Calculated properties

* beta-MoSi2 [P6222]: DFT (r2SCAN) formation energy relative to the convex hull 30 meV/atom, atomization energy per atom 5.43 eV per atom, theoretical density 6.33 g/cc; vs expt.: density 6.29 g/cm³ (C40, hexagonal, X-ray)
* Cs2RbK3H6 [C2/m]: r2SCAN+rVV10 formation energy relative to the convex hull 17 meV/atom, atomization energy per atom 1.88 eV per atom, theoretical density 2.56 g/cc